First-principles data

crystal; space group; method; formation energy [eV per atom]
BaMgF4; Cmc21; rVV10; -3.89